According to r²SCAN, Ca3In2N6Np (C2/m) has an E_f of -0.95 eV/atom.